DFT results

According to DFT (r2SCAN), the (110) face of Mg₃Mn₂Al₁₈ in Fd3̄m (outermost layer Mg₂MnAl₄, subsurface 5 Al) has a workfunction of 4.06 eV.